DFT (r2SCAN) run on EuCO3 in Pnma finished: elastic constant (C44) = 35.8 GPa, elastic constant (C55) = 35.2 GPa, elastic constant (C66) = 27.0 GPa
DFT (r2SCAN) run on Cu₃Si in Pmm2 finished: elastic constant (C11) = 206 GPa, elastic constant (C12) = 113 GPa, elastic constant (C13) = 137 GPa, elastic constant (C22) = 296 GPa, elastic constant (C23) = 108 GPa, elastic constant (C33) = 222 GPa
DFT (r2SCAN) run on Y₂TiS₅ in Pnma finished: elastic constant (C44) = 56.8 GPa, elastic constant (C55) = 42.3 GPa, elastic constant (C66) = 55.1 GPa
DFT (r2SCAN) run on Mg2Au9 in C2/m finished: elastic constant (C46) = 4.4 GPa
DFT (r2SCAN) run on ThP2O7 in Pa-3 finished: elastic constant (C11) = 176 GPa, elastic constant (C12) = 82.8 GPa, elastic constant (C44) = 22.4 GPa
DFT (r2SCAN) run on Pr5GeSi2 in I4/mcm finished: elastic constant (C11) = 119 GPa, elastic constant (C12) = 40.3 GPa, elastic constant (C13) = 37.7 GPa, elastic constant (C33) = 69.6 GPa, elastic constant (C44) = 31.0 GPa, elastic constant (C66) = 34.6 GPa
DFT (r2SCAN) run on ScZr₅Al₂ in Pbam finished: elastic constant (C44) = 66.6 GPa, elastic constant (C55) = 67.4 GPa, elastic constant (C66) = 34.8 GPa
DFT (r2SCAN) run on ZrO2 in Pnma finished: elastic constant (C11) = 315 GPa, elastic constant (C12) = 55.0 GPa, elastic constant (C13) = 101 GPa, elastic constant (C22) = 293 GPa, elastic constant (C23) = 135 GPa, elastic constant (C33) = 245 GPa
DFT (r2SCAN) run on SrNiN₃ in C2/m finished: elastic constant (C46) = 0.4 GPa
DFT (r2SCAN) run on WPd₆Cu in P4/mmm finished: elastic constant (C11) = 278 GPa, elastic constant (C12) = 170 GPa, elastic constant (C13) = 165 GPa, elastic constant (C33) = 259 GPa, elastic constant (C44) = 109 GPa, elastic constant (C66) = 105 GPa
DFT (r2SCAN) run on PaPt₃ in P6₃/mmc finished: elastic constant (C11) = 357 GPa, elastic constant (C12) = 188 GPa, elastic constant (C13) = 153 GPa, elastic constant (C33) = 291 GPa, elastic constant (C44) = 38.3 GPa
DFT (r2SCAN) run on Ca₂AuAl₃ in P6₃/mmc finished: elastic constant (C11) = 137 GPa, elastic constant (C12) = 40.0 GPa, elastic constant (C13) = 35.5 GPa, elastic constant (C33) = 149 GPa, elastic constant (C44) = 52.2 GPa